[r2SCAN meta-GGA] TiTaZn4 (Pmmm): principal component of the electric field gradient at the titanium site = -7.88 ×10²¹ V/m², Ti quadrupolar asymmetry parameter ηQ = 0.13, magnitude of CQ(Ti) = 47.1 MHz, highest NQR transition frequency for Ti = 10.1 MHz, principal component of the electric field gradient at the tantalum site = -49.4 ×10²¹ V/m², Ta quadrupolar asymmetry parameter ηQ = 0.08
[HSE06 with spin–orbit coupling] Y2C3 (I-43d): S_undoped(300 K) with DOS scattering = -24 μV K⁻¹, S_undoped(600 K) with DOS scattering = -52 μV K⁻¹, S_undoped(900 K) with DOS scattering = -57 μV K⁻¹
[r²SCAN+rVV10 with HSE06 band edges] Pt2SnS6 (C2/m), tin-on-sulfur antisite (Sn_S), 4i site at (0.32, 0, 0.42), under the growth conditions most favorable for the defect (remark: further charges may be stable): formation energy (EF = Eg/2) = 2.08 eV
[HSE06 hybrid DFT] MgGeAs2(110)/ZnGeAs2(110) heterointerface (remark: not checked against measurements): Ev(film) - Ev(substrate) = -0.35 eV, Ec(film) - Ec(substrate) = 0.13 eV
[r2SCAN meta-GGA] AgNbF6 (C2/m): distance to the convex hull = 10 meV per atom, cohesive energy Ec = 4.67 eV atom⁻¹, D_calc = 4.02 g/cm^3
[r2SCAN meta-GGA] HfO2 (Pbcn): average Bader charge of Hf = 2.75 e, average Bader charge of O = -1.37 e
[r²SCAN with HSE06 band edges] ZrP2S6 (P42/m), As on S's site, site 4j at 0.18 0.84 0, in the growth that favours it most: formation energy (EF = Eg/2) = 1.44 eV
[HSE12s] Sn3SiO8 (P-4m2), at 2.5 GPa: mean atomic volume = 12.0 A^3/atom
[r2SCAN meta-GGA] LuNi2Al3 (P6/mmm): plasma frequency = 4.3 eV, root-mean-square Fermi velocity = 0.54 ×10⁶ m/s, Fermi-level density of states g(EF) summed over spin = 0.38 per eV per atom, electron–phonon mass-enhancement parameter λ = 0.24, electron–phonon transport coupling constant λtr = 0.24, median phonon energy weighted by α_tr²F(ω)/ω = 20 meV
[r2SCAN meta-GGA] Ta2PdPt6 (C2/m): ε″ (interband, 0.5 eV) = 59, ε″ (interband, 0.75 eV) = 53, ε″ (interband, 1 eV) = 47, ε″ (interband, 1.25 eV) = 41, ε″ (interband, 1.5 eV) = 38, ε″ (interband, 2 eV) = 29
[r²SCAN+rVV10] Ca10Bi3Sb3 (P-62m): total ms (with SOC) = 1.81 μB per formula unit
[HSE06 hybrid DFT] Na6OTe2 (Fm-3m): E_f = -1.04 eV atom⁻¹
[r2SCAN meta-GGA] BaSn3 (P6_3/mmc): average Bader charge of Ba = 1.24 e, average Bader charge of Sn = -0.41 e
[r²SCAN+rVV10] La4P3S (Cmmm): centroid of the occupied S 3p PDOS (EF = 0) = -4.18 eV
[r2SCAN meta-GGA] CaMnB4 (Cmmm): largest local spin moment inside an integration sphere = 2.07 μB
[r2SCAN meta-GGA] La2CoAgN (P4/mmm): logarithmic volume derivative of the magnetic moment = 1.17, bulk modulus under hydrostatic loading = 89.8 GPa
[r2SCAN meta-GGA] interface between La3Au and Al2O3 (remark: a learned potential made the glass): work function of the separated electrode = 2.66 eV
[HSE06 hybrid DFT] GeO2 (P3121), Cu migration by the interstitial mechanism, α-quartz, charge +2, unpaired electrons: 1: migration barrier along [0 0 1] = 0.15 eV
[r²SCAN with HSE06 band edges] rock-salt CaO (Fm-3m), Y on Ca's site, in the growth that favours it most (remark: further charges may be stable): formation energy (EF = Eg/2) = -1.77 eV
[r²SCAN+rVV10] SrGeS3 (C2/m): hole mass 19° off the bc-plane normal = 0.83 mₑ, hole effective mass at 19° from the c axis = 1.2 mₑ, hole effective mass along the b axis = 1.3 mₑ
[r2SCAN meta-GGA] lanthanum orthotellurate (La2TeO6) (P321): Te 5p orbital occupancy per atom = 1.2, centroid of the occupied Te 5p PDOS (E_VBM = 0) = -4.79 eV, O 2p orbital occupancy per atom = 4.9, centroid of the occupied O 2p PDOS (E_VBM = 0) = -1.82 eV
[r2SCAN meta-GGA] ordered BaTa0.5Nb0.5CN (Pmma): D_calc = 7.12 g/cm^3, energy above the convex hull of competing phases = 46 meV per atom, cohesive energy Ec = 6.27 eV atom⁻¹, total DOS at the Fermi energy = 0.08 per eV per atom
[r2SCAN meta-GGA] tetragonal silicon disulfide (I-42d): frequency of the strongest IR mode = 496 cm-1, IR intensity of the most intense mode = 863 km/mol, total integrated IR intensity = 1544 km/mol, highest polar LO phonon frequency = 583 cm-1
[r²SCAN+rVV10] TlMnGaSe3 (P21/m): principal component of the electric field gradient at the thallium site = 13.6 ×10²¹ V/m², Tl quadrupolar asymmetry parameter ηQ = 0.55, principal component of the electric field gradient at the manganese site = 1.09 ×10²¹ V/m², Mn quadrupolar asymmetry parameter ηQ = 0.45, magnitude of CQ(Mn) = 8.70 MHz, highest NQR transition frequency for Mn = 2.52 MHz